Calculated properties

We ran r2SCAN on D019 Fe3Ga [P63/mmc] and found that its unit cell volume is 97.60 Å³ and its number of formula units Z is 2.

When HfTi2Ga2 [P4/mbm] is calculated with PET-MAD-S 1.6 (machine-learned potential), the unit cell volume (10 atoms) is 171.2 Å³.

We ran PBE on ScAlO3 [C2/m] and found that its unit cell volume (20 atoms) is 211.8 Å³ and its volume per atom is 10.59 Å³.

When Sr4AuGa [P4/mmm] is calculated with PET-MAD-S 1.6 (machine-learned potential), the unit cell volume is 220.7 Å³ and the number of formula units Z is 1.

When SnLa2TiO6 [R-3] is calculated with PBE, the unit cell volume (hexagonal axes, 30 atoms) is 445.4 Å³.

We ran HSEsol on Heusler Rh2MnSn [Fm-3m] and found that its unit cell volume (Z = 4) is 238.6 Å³.

When Ag2GeTe2Se [Imm2] is calculated with r²SCAN+rVV10, the unit cell volume is 345.4 Å³, the number of formula units Z is 2 and the volume per atom is 28.78 Å³.

When alpha-CdIn2Se4 is calculated with PBEsol, the unit cell volume (7 atoms) is 196.9 Å³.

When ZrC [P63mc] is calculated with PET-MAD-S 1.6 (machine-learned potential), the unit cell volume is 262.6 Å³, the number of atoms in the cell is 16 and the volume per atom is 16.41 Å³.

We ran rMS-RPBEl on WHfTiO6 [P312] and found that its unit cell volume is 102.2 Å³, its number of atoms in the cell is 9 and its volume per atom is 11.36 Å³.

When Li2HN [R3m] is calculated with r²SCAN+rVV10, the unit cell volume (hexagonal axes, 12 atoms) is 97.74 Å³.

When GaY3N4 [P-43m] is calculated with PBE, the unit cell volume (8 atoms) is 134.1 Å³.